{"compound": "B22.6Mg14.2Si5O58.2 glass", "method": "DFT (r2SCAN)", "remark": "a learned potential made the glass", "static relative permittivity": 5.522}
{"compound": "Si25.1Al14.1O39.5N21.3 glass", "method": "hybrid DFT (HSE06)", "remark": "a learned potential made the glass", "calculated bandgap with tail states [eV]": 4.783}
{"compound": "Ag2AlBSe4", "space_group": "I-4, no. 82", "system": "Si substituting for Al (Si_{Al}), in the growth regime where the defect forms most readily", "method": "r2SCAN with HSE06 band edges", "formation energy E_f of the defect with charge +1 for a Fermi level at the top of the valence band [eV]": 0.16, "formation energy E_f of the defect with charge 0 for a Fermi level at the top of the valence band [eV]": 2.14, "formation energy E_f of the defect with charge -1 for a Fermi level at the top of the valence band [eV]": 3.62, "formation energy E_f of the defect with charge -2 for a Fermi level at the top of the valence band [eV]": 6.59, "formation energy E_f of the defect with charge -3 for a Fermi level at the top of the valence band [eV]": 9.02}
{"compound": "Cu2ZnSiSeS3", "space_group": "Cm", "system": "(010) surface, ending in CuS over ZnSiSeS", "method": "DFT (r2SCAN)", "outward relaxation of surface S atoms relative to the slab center [angstrom]": 0.17, "outward relaxation of surface Cu atoms relative to the slab center [angstrom]": -0.55}
{"compound": "amorphous Zn62Ga17Si12In9 oxide", "method": "r2SCAN+rVV10", "remark": "a learned potential made the glass", "mass density ρm [g/cm³]": 5.25}
{"compound": "diselenium hexasulfide", "space_group": "Fddd, no. 70", "system": "As substituting for Se (As_{Se})", "method": "the study of a defect (r2SCAN+rVV10, against HSE06's band edges)", "E_form (mid-gap Fermi level, growth conditions favoring the defect) [eV]": 1.09}
{"compound": "TiNi5Ga2", "space_group": "I4/mmm", "method": "DFT (r2SCAN)", "mean net atomic charge of Ti from Bader analysis [e]": 1.46, "mean net atomic charge of Ni from Bader analysis [e]": -0.40, "mean net atomic charge of Ga from Bader analysis [e]": 0.28}
{"compound": "Tl3La2NdTe6", "space_group": "C2/m", "method": "r2SCAN+rVV10", "electron DOS effective mass [m₀]": 2.0, "effective density of states for electrons at T = 300 K [cm^-3]": 7.3e+19, "energy difference between the first and second conduction bands [eV]": 0.11, "effective mass of holes [m₀]": 0.27, "m*_DOS,h [m₀]": 0.26, "NV (300 K) [cm^-3]": 3.4e+18}
{"compound": "Hf3Ni7As4", "space_group": "C2/m", "method": "DFT (r2SCAN)", "unscreened Drude plasma energy [eV]": 2.26, "smallest principal Drude plasma energy ħω_p [eV]": 1.87, "lowest plasmon energy ħω_pl [eV]": 19.92, "solar-weighted absorptance of an optically thick sample [%]": 48, "T_vis of a 10 nm film [%]": 25, "hyperbolic bandwidth [eV]": 0.00}
{"compound": "LuPt2Si", "space_group": "Pnma", "method": "DFT (r2SCAN)", "density of states at the Fermi level with spin-orbit coupling [per eV per atom]": 0.33, "cohesive energy including spin-orbit coupling [eV per atom]": 6.00}
{"compound": "BaCa5", "space_group": "P4/mmm, no. 123", "method": "DFT (r2SCAN)", "main component Vzz of the EFG tensor at Ba [×10²¹ V/m²]": -7.21, "EFG asymmetry parameter η at the Ba site": 0.00, "modulus of the barium nuclear quadrupole coupling e²Qq/h [MHz]": 41.1, "highest nuclear quadrupole resonance frequency of barium [MHz]": 20.6}
{"compound": "Zn2GaTaN4", "space_group": "Pmn21, no. 31", "method": "DFT (r2SCAN)", "energy above the hull (EAH) [meV per atom]": 2, "E_coh [eV per atom]": 4.79, "crystallographic density Dx [g/cm³]": 7.43, "E_form (SOC) [eV per atom]": -0.677}